Simulation summary

Compound  Symmetry  Functional  Result
rhombohedral AlNi₂Co  No. 166  PET-OMat-S (machine-learned potential)  unit cell volume (hexagonal axes, Z = 3) 139.0 Å³
tetragonal BiMgRb  No. 129  BLYP  unit cell volume (Z = 2) 234.3 Å³
YScIrNi  F-43m  PBEsol  unit cell volume (16 atoms) 279.1 Å³; volume per atom 17.45 Å³
orthorhombic Al₄CuAg  No. 67  PBEsol  unit cell volume (Z = 4) 383.3 Å³
monoclinic Ti₂Rb₂O₅  No. 12  r2SCAN  unit cell volume (Z = 2) 298.8 Å³
GaAlSe3  Imma  optB88-vdW  unit cell volume (Z = 4) 453.1 Å³
monoclinic ZnCa₂Sb₂  No. 12  PBEsol  unit cell volume 525.1 Å³; number of formula units Z 4
orthorhombic In₃Zn₃La₂  No. 47  r2SCAN  unit cell volume (8 atoms) 196.4 Å³